Calculations on Ba$_{3}$In$_{5}$ intermetallic (Cmcm, #63) with DFT-r2SCAN yield a bulk resistivity times mean free path along the axis where the product is largest of 77.9 ×10⁻¹⁶ Ω m².
Calculations on Ti$_{8}$PtCu$_{3}$ intermetallic (P4/mmm, #123) with DFT-r2SCAN yield a bulk resistivity times mean free path along the axis where the product is largest of 55.5 ×10⁻¹⁶ Ω m².
With DFT-r2SCAN, we obtain for ZrPd$_{12}$In$_{3}$ intermetallic (P4/mmm, #123) a bulk resistivity times mean free path along the axis where the product is largest of 33.9 ×10⁻¹⁶ Ω m².
With DFT-r2SCAN, we obtain for Zr$_{4}$Au$_{2}$In$_{5}$ intermetallic (P2/m, #10) a bulk resistivity times mean free path along the axis where the product is largest of 48.0 ×10⁻¹⁶ Ω m².
Calculations on Mg2Pt5CuB2 (#127) with DFT-r2SCAN yield a bulk resistivity times mean free path along the axis where the product is largest of 46.9 ×10⁻¹⁶ Ω m².
With DFT-r2SCAN, we obtain for Ti$_{5}$Al$_{2}$C$_{3}$ MAX phase a bulk resistivity times mean free path along the axis where the product is largest of 77.5 ×10⁻¹⁶ Ω m².
Calculations on the yttrium nickel boride YNiB$_{4}$ (Pbam, #55) with DFT-r2SCAN yield a bulk resistivity times mean free path along the axis where the product is largest of 35.6 ×10⁻¹⁶ Ω m².
With DFT-r2SCAN, we obtain for ScHf$_{2}$Zr intermetallic (Imm2, #44) a bulk resistivity times mean free path along the axis where the product is largest of 29.6 ×10⁻¹⁶ Ω m².
With DFT-r2SCAN, we obtain for Y$_{4}$Ag$_{2}$AuGa intermetallic (R$\bar{3}$m, #166) a bulk resistivity times mean free path along the axis where the product is largest of 18.2 ×10⁻¹⁶ Ω m².
Calculations on the lanthanum gallium bismuth nitride La$_{4}$GaBiN (Cmcm, #63) with r²SCAN+rVV10 yield a bulk resistivity times mean free path along the axis where the product is largest of 44.4 ×10⁻¹⁶ Ω m².
With r²SCAN+rVV10, we obtain for the platinum telluride PtTe$_{5}$ (Cmmm, #65) a bulk resistivity times mean free path along the axis where the product is largest of 724 ×10⁻¹⁶ Ω m².
Calculations on Ba2Sr (I4/mmm) with DFT-r2SCAN yield a bulk resistivity times mean free path along the axis where the product is largest of 62.2 ×10⁻¹⁶ Ω m² and a transport spin polarization of 17 %.
With DFT-r2SCAN, we obtain for Ac2Sc2Ge2C (I4/mmm) a bulk resistivity times mean free path along the axis where the product is largest of 155 ×10⁻¹⁶ Ω m².
Calculations on As4 Ni2 Pd2 Ti2 Zr1 (Pm, #6) with DFT-r2SCAN yield a bulk resistivity times mean free path along the axis where the product is largest of 98.5 ×10⁻¹⁶ Ω m².
With r²SCAN+rVV10, we obtain for SrScBi (I4/mmm) a bulk resistivity times mean free path along the axis where the product is largest of 107 ×10⁻¹⁶ Ω m² and a transport spin polarization of 46 %.
With DFT-r2SCAN, we obtain for Rh$_{5}$Pt$_{6}$Zn intermetallic (Immm, #71) a bulk resistivity times mean free path along the axis where the product is largest of 11.3 ×10⁻¹⁶ Ω m² and a transport spin polarization of 14 %.